Compound	Symmetry	Method	Remark	Result
trigonal Mo2W7	P-3m1, no. 164	GGA-PBEsol	-	volume of the conventional unit cell (9 atoms) 140.4 Å³
cubic double perovskite Sr2CaWO6	-	GGA-PBEsol	-	unit cell volume 555.2 Å³; number of formula units Z 4; volume per atom 13.88 Å³
tetragonal FeNi3Al4	P4/mmm, no. 123	r²SCAN	-	conventional cell volume (8 atoms) 93.31 Å³
tetragonal Cs2ZrF4Cl2	P4/mmm, no. 123	GGA-PBE	doubtful	cell volume 248.5 Å³; number of atoms in the cell 9
Zn2SSe	P3m1	Stillinger-Weber (force field)	-	volume of the conventional unit cell 255.5 Å³; number of formula units Z 3
cubic YPt	Pm-3m, no. 221	HSE	-	unit-cell volume 42.22 Å³; number of formula units Z 1
tetragonal Mg2ZnO3	I4/mmm, no. 139	GGA-PBEsol	-	unit-cell volume 113.9 Å³; number of atoms in the cell 12
cubic thallium cadmium sulfate	-	GGA-PBE	-	cell volume V (76 atoms) 1192 Å³
cubic Rb2Ba4O	F-43m, no. 216	GGA-PBE	-	unit cell volume (28 atoms) 1919 Å³
monoclinic indium monoselenide	-	r2SCAN+D3(BJ)	-	unit cell volume 214.9 Å³; number of formula units Z 4; volume per atom 26.86 Å³
monoclinic AuPO4 (gold(III) phosphate)	C2/c, no. 15	GGA-PBEsol	-	unit cell volume (Z = 4) 346.7 Å³; volume per atom 14.44 Å³
rhombohedral Lu2HgSe2S2	R-3m, no. 166	r2SCAN+rVV10	-	unit cell volume (hexagonal axes) 573.9 Å³; number of formula units Z 3; volume per atom 27.33 Å³
orthorhombic HfZrN	Cmmm, no. 65	GGA-PBEsol	-	cell volume V 184.6 Å³; number of formula units Z 4; volume per atom 15.38 Å³
Ag8Sn	I4/mmm	GGA-PBEsol	-	unit cell volume (18 atoms) 311.4 Å³
tetragonal Pb2NbTiO6	P4/mmm, no. 123	GGA-PBE	-	unit-cell volume 132.1 Å³; number of atoms in the cell 10; volume per atom 13.21 Å³
Sr2PdLiAs2	Pmmn	MACE-MPA-0 (machine-learned potential)	-	volume of the unit cell (12 atoms) 286.1 Å³; volume per atom 23.84 Å³